Computed values

TlBa2TeO6 (C2/m)
functional: r2SCAN, for the best-conducting or the mean polarisation
photon energy for an interband contribution of 1 to the imaginary permittivity (light polarized along the best-conducting direction or polarization-averaged): 1.99 eV
first plasmon energy Ep (best-conducting or mean polarisation): 1.23 eV

Ca2N (R-3m)
functional: r2SCAN+rVV10, for the best-conducting or the mean polarisation
photon energy for an interband contribution of 1 to the imaginary permittivity (light polarized along the best-conducting direction or polarization-averaged): 1.93 eV
first plasmon energy Ep (best-conducting or mean polarisation): 1.45 eV

KTh2Sb4Te2 (I4/mmm)
functional: r2SCAN+rVV10, for the best-conducting or the mean polarisation
photon energy for an interband contribution of 1 to the imaginary permittivity (light polarized along the best-conducting direction or polarization-averaged): 0.53 eV
first plasmon energy Ep (best-conducting or mean polarisation): 14.56 eV